DFT results

[GFN1-xTB (tight binding)] Ga5AlN6 in P3m1: volume of the unit cell (Z = 1) = 153.8 Å³, volume per atom = 12.82 Å³
[r2SCAN+D3(BJ)] Fe1 Pt1 Se1 in P-3m1: cell volume (Z = 2) = 107.1 Å³, volume per atom = 17.85 Å³
[MACE-MPA-0 (machine-learned potential)] SrBaNb2O6 in P4/mmm: volume of the unit cell = 139.2 Å³, number of formula units Z = 1, volume per atom = 13.92 Å³
[PBEsol] C1 Ge1 Si5 Sn1 in Amm2: cell volume (Z = 2) = 285.3 Å³, volume per atom = 17.83 Å³
[r2SCAN] Cu1 O3 Zn3 in Pmm2: conventional cell volume = 908.6 Å³, number of atoms in the cell = 77
[r2SCAN] NbRh in Pmma: cell volume V (12 atoms) = 187.7 Å³, volume per atom = 15.64 Å³
[PET-MAD-S 1.6 (machine-learned potential)] ordered In₀.₂Ga₀.₂Al₀.₆Sb in Cm: volume of the conventional unit cell (20 atoms) = 608.1 Å³
[PBEsol] Cr1 Pt3 in P6₃/mmc: cell volume = 230.3 Å³, number of atoms in the cell = 16
[AM05] Cu1 Pt1 in P4/mmm: unit cell volume = 26.41 Å³, number of formula units Z = 1
[r2SCAN] Pd1 Se1 Sr1 in F-43m: unit-cell volume = 292.7 Å³, number of atoms in the cell = 12
[HSE06] AuIn2 in I4/mcm: cell volume = 267.2 Å³, number of atoms in the cell = 12, volume per atom = 22.27 Å³
[r2SCAN+rVV10] Cs2GeSe3 in C2/m: volume of the conventional unit cell = 887.0 Å³, number of atoms in the cell = 24
[PBEsol] Hf2 N1 Zr1 in Cmmm: unit-cell volume = 137.3 Å³, number of atoms in the cell = 8
[PBEsol] Mo1 N3 Ta2 in P-6m2: unit-cell volume (Z = 1) = 62.56 Å³
[LDA] Ir: unit cell volume = 55.08 Å³, number of atoms in the cell = 4
[r2SCAN+rVV10] Sr2CdAs2 in Cmc21: cell volume (20 atoms) = 620.4 Å³, volume per atom = 31.02 Å³
[r2SCAN] tetragonal KN₃: conventional cell volume (Z = 4) = 259.8 Å³
[r2SCAN] Mg1 Pb2 S5 Sn2 in R3m: conventional cell volume (hexagonal axes, Z = 3) = 721.7 Å³, volume per atom = 24.06 Å³
[PBE] ordered Li₂Ge₀.₅Si₀.₅Te₃ in Cm: volume of the unit cell (24 atoms) = 740.0 Å³
[PBE] NaBaSb in P63/mmc: cell volume (6 atoms) = 212.7 Å³, volume per atom = 35.45 Å³
[rSCAN] Au2 Ni1 Sn1 in Fm-3m: volume of the unit cell (Z = 4) = 269.6 Å³
[HSE06] Al2 Ir1 Mg4 Pt1 in P-6m2: conventional cell volume = 140.1 Å³, number of atoms in the cell = 8
[PET-MAD-S 1.6 (machine-learned potential)] Ag8 As2 Sb1 in C2/m: unit-cell volume = 433.8 Å³, number of formula units Z = 2
[r2SCAN] Al2 Pd1 Ti1 in P4/mmm: unit cell volume = 60.60 Å³, number of formula units Z = 1, volume per atom = 15.15 Å³